First-principles data

crystal	symmetry	system	functional	remark	result
CsTeSe3	P2_1/c	I replacing Se, site 4e at 0.35 0.01 0.71	HSE06 hybrid DFT	-	transition level ε(+1/-1) measured from the VBM 0.49 eV; transition level ε(+1/-1) measured down from the CBM 0.81 eV
Mg2AsN3	Cmc2_1	Li replacing Mg	HSE06 hybrid DFT	further charges may be stable	transition level ε(0/-1) measured from the VBM 0.75 eV; transition level ε(0/-1) measured down from the CBM 3.36 eV
CaAlSiO4F	C2/c	Si vacancy	HSE06 hybrid DFT	further charges may be stable	transition level ε(+2/+1) measured from the VBM 2.15 eV; transition level ε(+2/+1) measured down from the CBM 5.12 eV; transition level ε(+1/-2) measured from the VBM 2.72 eV; transition level ε(+1/-2) measured down from the CBM 4.55 eV
rhombohedral SbI3	R-3	Sb interstitial	DD-RSH-CAM	further charges may be stable	transition level ε(+3/-1) measured from the VBM 1.34 eV; transition level ε(+3/-1) measured down from the CBM 1.59 eV